Simulation summary

r²SCAN+U gives K2Ni(CO3)(PO4) in P21/m a calculated smallest valence-to-conduction band separation at the same k-point of 0.36 eV.

an optimally tuned hybrid with spin-orbit coupling gives stibnite Sb2S3 in Pnma (on the r2SCAN+rVV10 structure) a calculated smallest valence-to-conduction band separation at the same k-point of 1.89 eV. Experiment gives Sb2S3 (Pnma) a smallest direct gap of 1.72 eV (single crystal, optical absorption).